Calculated properties

Crystal, Symmetry, Method, Remark, Result
tetragonal Li-Sc-Ag-Al compound LiScAgAl, "I4̄m2, No. 119", MACE-MPA-0 (machine-learned potential), -, unit cell volume (8 atoms) 137.5 Å³
triclinic AuIBr, "P1̄, No. 2", optB86b-vdW, -, unit-cell volume 384.0 Å³; number of atoms in the cell 12
monoclinic zinc arsenide ZnAs₂, "P2₁/c, No. 14", DFT (r2SCAN), -, unit cell volume (24 atoms) 558.5 Å³; volume per atom 23.27 Å³
orthorhombic Ba-Sr-Ca compound Ba₂SrCa, "Imm2, No. 44", PET-OMAD-S (machine-learned potential), -, cell volume 407.3 Å³; number of formula units Z 2
tetragonal yttrium nickel carbide Y₃Ni₃C₂, "P4̄m2, No. 115", DFT (r2SCAN), -, unit cell volume 131.0 Å³; number of atoms in the cell 8
monoclinic CuSr₂P₂O₈, "C2/m, No. 12", DFT (PBEsol), not the ground state, conventional cell volume 366.1 Å³; number of formula units Z 2; volume per atom 14.08 Å³
dhcp Sm, "P6₃/mmc, No. 194", DFT (r2SCAN), -, unit-cell volume (4 atoms) 136.2 Å³
L12 Pt₃V, -, DFT-LDA, -, unit cell volume 56.76 Å³; number of atoms in the cell 4; volume per atom 14.19 Å³